DFT results

crystal & symmetry & system & functional & Sommerfeld coefficient [mJ/(mol K²)] \\
\hline
rhombohedral Mo1 N3 V2 & R32 & - & PBEsol+DMFT & 7.842 \\
orthorhombic Pt2 Rh1 Zn1 & Cmmm & (001) biaxial strain, ε = -4.5% & PBEsol+DMFT & 8.984 \\
monoclinic Ca2 Cu1 F8 & C2/m & (010) plane strained biaxially by +3%, remaining dimensions unchanged & PBEsol+DMFT & 47.42 \\
orthorhombic Ni1 O1 Zr3 & Cmcm & - & PBEsol+DMFT & 8.725 \\
monoclinic Mo1 Nb2 Ta1 & C2/m & - & PBEsol+DMFT & 11.196 \\
tetragonal Co4 Cu1 Pt5 & P4/mmm & (001) biaxial strain, ε = +1% & PBEsol+DMFT & 181.1 \\
trigonal Mo3 S7 Sn1 Te1 & P3m1 & - & PBEsol+DMFT & 2.23 \\
trigonal C1 Hf1 Mo1 N1 & P31m & - & PBEsol+DMFT & 4.560 \\
orthorhombic Co4 Cs2 S1 Se3 & Amm2 & - & PBEsol+DMFT & 60.32 \\
tetragonal Co2 Rh1 Ti1 & P4/mmm & - & PBEsol+DMFT & 18.996 \\
tetragonal Al1 Cu1 Ni2 & I4/mmm & - & PBEsol+DMFT & 3.392 \\
trigonal Se4 Te2 V1 W2 & P3m1 & (0001) plane strained biaxially by -3%, remaining dimensions unchanged & PBEsol+DMFT & 40.104 \\
monoclinic N1 Ti1 Zr3 & C2/m & - & PBEsol+DMFT & 15.890 \\
tetragonal Pt1 Rh2 Ru1 & I-4m2 & - & PBEsol+DMFT & 13.204 \\
hexagonal Mo1 Se6 V2 & P-6m2 & - & PBEsol+DMFT & 30.087 \\
HfMn2As2 & I4/mmm & - & PBEsol+DMFT & 13.695 \\